We ran SevenNet-l3i5 (machine-learned potential) on HfN3Ti2 [No. 164] and found that its unit cell volume is 62.07 Å³, its number of formula units Z is 1 and its volume per atom is 10.34 Å³.

We ran r²SCAN on HgK [No. 2] and found that its volume of the unit cell is 299.3 Å³, its number of formula units Z is 4 and its volume per atom is 37.41 Å³.

When BO4Sb [No. 82] is calculated with GGA-PBEsol, the unit cell volume is 158.2 Å³ and the number of formula units Z is 2.

We ran GGA-PBEsol on NaCl-type BiSc and found that its unit cell volume (Z = 4) is 209.6 Å³.

When CInV2 [No. 194] is calculated with PET-OMat-S (machine-learned potential), the conventional cell volume (Z = 2) is 107.9 Å³.

When ferroelectric orthorhombic HfO2 is calculated with WC, the cell volume is 131.8 Å³, the number of atoms in the cell is 12 and the volume per atom is 10.98 Å³.

When FeMnSi2 [No. 71] is calculated with r²SCAN, the unit-cell volume is 589.9 Å³ and the number of formula units Z is 12.

We ran GGA-PBEsol on delta′-NTi2 and found that its conventional cell volume is 148.0 Å³, its number of formula units Z is 4 and its volume per atom is 12.33 Å³.

When Ga7PAs4Sb2 [R3m] is calculated with DFT-LDA, the cell volume (hexagonal axes) is 983.5 Å³ and the number of formula units Z is 3.

We ran MACE-MPA-0 (machine-learned potential) on GaIn3O8Zn2 [No. 166] and found that its unit-cell volume (hexagonal axes, 42 atoms) is 530.0 Å³.

We ran DFT-LDA on AgIn2PS2 [No. 119] and found that its unit-cell volume is 287.5 Å³, its number of atoms in the cell is 12 and its volume per atom is 23.96 Å³.

We ran r2SCAN+rVV10 on TlDyS2 [R-3m] and found that its unit cell volume (hexagonal axes) is 308.0 Å³, its number of formula units Z is 3 and its volume per atom is 25.67 Å³.

We ran r²SCAN on Ta2NbB4 [Immm] and found that its unit cell volume is 145.0 Å³ and its number of formula units Z is 2.

We ran GGA-PBE on HfO6SiZr [No. 5] and found that its cell volume is 436.3 Å³, its number of atoms in the cell is 36 and its volume per atom is 12.12 Å³.

When Br6K2Pt [No. 14] is calculated with r2SCAN+rVV10, the cell volume V (Z = 2) is 530.8 Å³.

We ran r2SCAN+rVV10 on CdCs2GeS4 [No. 29] and found that its volume of the unit cell (Z = 8) is 1893 Å³ and its volume per atom is 29.58 Å³.